Simulation summary

Formula & Space group & Case & Method & Result & experiment \\
\hline
wurtzite-stannite CZTS & - & external pressure of 8 GPa & M08-HX & calculated bandgap 4.5 eV & - \\
Pb2UO2(PO4)2 & P-1 & - & r²SCAN & energy above the convex hull 0.0 meV atom⁻¹; cohesive energy of the solid 5.57 eV/atom; density 6.23 g/cm^3; DFT+SOC formation energy -2.445 eV/atom & density = 6.23 g/cm³ (parsonsite) \\
orthorhombic Sr2Pd & Pnma, No. 62 & (100) face, Sr termination above Sr and Pd & r²SCAN & surface energy per unit area 0.5 J/m2 & - \\
triclinic CoMnP2O7 & P1, No. 1 & - & r²SCAN+U shifted to the HSE06 gap & refractive index in the long-wavelength limit 1.70; optical dielectric constant 2.89; real refractive index (589 nm) 1.72; long-wavelength refractive-index anisotropy 0.025; birefringence (λ = 589 nm) 0.027; constringence 66 & - \\